At the DFT-HSE06 level, Pd9MgZn2 (P-3m1) shows a volume of the conventional unit cell of 178.5 Å³ and a number of atoms in the cell of 12.

At the MACE-MPA-0 (machine-learned potential) level, Mg₃WRh₄ (I4/mmm) shows a volume of the unit cell (16 atoms) of 238.1 Å³.

At the DFT-r2SCAN level, NaAg₃Cl₃Br (P4/mmm) shows a unit cell volume of 178.1 Å³ and a number of atoms in the cell of 8.

According to DFT-r2SCAN, RbAl(SeO₄)₂ (P3̄) has a unit cell volume of 178.7 Å³ and a number of formula units Z of 1.

According to PBE+U, Mg2Co2ZnO5 (P1) has a volume of the unit cell of 98.00 Å³ and a number of atoms in the cell of 10.

At the DFT (LDA) level, ZrNi₂Si₂ (I4/mmm) shows a unit cell volume of 131.5 Å³ and a number of atoms in the cell of 10.

At the AM05 level, Ni₂CuAl₃ (P3m1) shows a unit cell volume (6 atoms) of 76.51 Å³ and a volume per atom of 12.75 Å³.

According to r2SCAN+rVV10, K₄PdSe₄ (Ama2) has a volume of the conventional unit cell of 1218 Å³ and a number of atoms in the cell of 36.

According to DFT-r2SCAN, La₃Rh₆Sb₅ (Pmmn) has a cell volume of 611.2 Å³ and a number of atoms in the cell of 28.

At the r2SCAN+rVV10 level, Heusler Ru₂MnSi (Fm3̄m) shows a cell volume of 202.1 Å³, a number of atoms in the cell of 16 and a volume per atom of 12.63 Å³.

At the LAK level, HfZr (P6̄m2) shows a volume of the conventional unit cell of 48.22 Å³ and a number of atoms in the cell of 2.

At the DFT-r2SCAN level, MgCuAs (I4₁md) shows a unit-cell volume (Z = 4) of 212.7 Å³.

At the DFT-r2SCAN level, Ta₄SnC₂Se (P6̄m2) shows a cell volume V of 122.4 Å³ and a number of formula units Z of 1.

At the DFT-r2SCAN level, CaSc2S4 (Pnma) shows a cell volume V of 581.6 Å³ and a number of atoms in the cell of 28.

At the vdW-DF level, Li₃Mg₂Bi₂ (C2/m) shows a unit cell volume of 351.8 Å³ and a number of atoms in the cell of 14.

At the r2SCAN+rVV10 level, Ag₂ScCl₇ (P1̄) shows a unit cell volume (Z = 1) of 243.3 Å³.

According to DFT-PBEsol, RhB (I4₁md) has a conventional cell volume (Z = 4) of 80.81 Å³.

At the DFT-PBE level, LiAlH4 (I41/a) shows a unit cell volume of 214.6 Å³ and a number of atoms in the cell of 24.

According to PBE+D3(BJ), WTiMo₂Se₈ (Pm) has a conventional cell volume (Z = 1) of 244.2 Å³.

At the MACE-MPA-0 (machine-learned potential) level, Cd₃Y₄Fe₂ (P2/m) shows a conventional cell volume (Z = 1) of 213.9 Å³.

At the SevenNet-l3i5 (machine-learned potential) level, BeMg₃Se₂Te₂ (Pmm2) shows a unit cell volume of 222.2 Å³ and a number of formula units Z of 1.

According to optB88-vdW, InGaN₂ (P3m1) has a volume of the unit cell (4 atoms) of 56.33 Å³.

According to GFN1-xTB (tight binding), Ga₆As₅Sb (Pmm2) has a cell volume of 298.7 Å³ and a number of formula units Z of 1.

At the DFT-PBE level, ZnCuRh₄O₈ (F4̄3m) shows a cell volume V (Z = 4) of 638.8 Å³.